Simulation summary

r²SCAN gives rhombohedral Y8As4PSe3 in #166 a colour CIELAB (L*) of 56, a colour CIELAB (a*) of 0.00, a colour CIELAB (b*) of -9 and a colour CIELAB (C*) of 9. r2SCAN+U predicts that monoclinic TiV2O6 in #12 has a density of 3.90 g/cm³ and an energy above competing phases of 8 meV/atom. r2SCAN shifted to the HSE06 gap predicts that orthorhombic Tl2PtF5 in #71 has a calculated onset above band gap of 0.01 eV, an onset of direct absorption at 10 per μm of 2.59 eV, a direct absorption at 589 nm of 0.00 per μm and an efficiency of an ideal solar cell 0.5 μm thick by direct absorption of 10.9 %. r2SCAN shifted to the HSE06 gap predicts that tetragonal Mg2CoH5 has a refractive index at 589 nm (across c) of 2.56 and a refractive index at 589 nm (along c) of 3.13.